Calculated properties

| compound | space group | case | theory | remark | result |
|---|---|---|---|---|---|
| monoclinic F6NbSr | C2 | - | r²SCAN | - | calculated minimum vertical gap between the valence and conduction bands 0.93 eV |
| NiAs-type CrTe | - | - | PBEsol+DMFT | - | long-time d-shell moment in the paramagnet (maximum over sites) 3.809 μB; instantaneous d-shell moment (maximum over sites) 3.973 μB |
| Al2Sn(BO3)2F2 | I41/amd | - | r²SCAN | - | one-dimensional r.m.s. amplitude of vibration of aluminum atoms at 298 K 0.071 Å; one-dimensional r.m.s. amplitude of vibration of tin atoms at 298 K 0.089 Å; one-dimensional r.m.s. amplitude of vibration of boron atoms at 298 K 0.074 Å; one-dimensional r.m.s. amplitude of vibration of oxygen atoms at 298 K 0.085 Å; one-dimensional r.m.s. amplitude of vibration of fluorine atoms at 298 K 0.091 Å |
| hexagonal LaPtSb | P63/mmc | - | r²SCAN+rVV10 | - | DOS at EF 0.24 per eV per atom |
| hexagonal C3PTi4 | P63/mmc | - | r²SCAN | - | spectral reflectance R(λ) at 450 nm 48 %; spectral reflectance R(λ) at 550 nm 47 %; spectral reflectance R(λ) at 633 nm 47 %; spectral reflectance R(λ) at 650 nm 47 % |
| trigonal CsCu3S2 | P-3m1 | - | r²SCAN+rVV10 | - | ab-plane effective electron mass 0.39 mₑ; effective electron mass in the c direction 0.67 mₑ |
| trigonal PdTe4 | P-3m1 | treated as non-magnetic | r²SCAN+rVV10 | - | crystallographic density Dx 7.40 g/cm^3; cohesive energy per atom 3.06 eV per atom; N(EF) 0.313 per eV per atom |
| ZnTe(100) (F-43m) deposited on CuI(100) (F-43m), lattice match 2 | - | - | r²SCAN+rVV10 | not checked against measurements | VBO (ZnTe relative to CuI) -0.84 eV; CBO (ZnTe relative to CuI) -0.79 eV |
| tetragonal Bi2Pd6Sn | I4mm | - | r²SCAN | - | imaginary part of the interband dielectric function at 3 eV 8.6; imaginary part of the interband dielectric function at 5 eV 6.0 |
| orthorhombic HfO4Sn | Cmmm | - | HSE06, on the structure from r²SCAN, of the electrons alone, at long wavelengths | - | HSE06 birefringence 0.120; n_HSE06 1.990 |
| cubic Cs2HfI6 | Fm-3m | (111) facet, CsI3-terminated, with Hf beneath | r²SCAN+rVV10 | - | directionally averaged tensile surface stress 0.0 N/m |
| tetragonal AgNb2 | P4/nmm | - | MACE-MPA-0 (machine-learned potential) | - | lowest Γ-point phonon frequency excluding acoustic modes (imaginary reported as negative) 80.46 cm-1 |
| tetragonal GeY | I41/amd | (001) facet, 21.3 Å thick | LDA | doubtful: it includes the strain energy of another functional's geometry | surface energy per unit area 1.1 J/m2 |
| hexagonal SZn | P63mc | n-type carriers | r²SCAN + SOC | - | maximum PF/τ at 600 K 4.8 ×10¹⁰ W/(m K² s); maximum PF/τ at 900 K 8.2 ×10¹⁰ W/(m K² s) |
| rhombohedral In7O12Sc | R-3 | - | r²SCAN | - | compression modulus 178 GPa |
| monoclinic NaO4 | P2/m | (102) facet | r²SCAN | - | surface energy per unit area 0.3 J/m2 |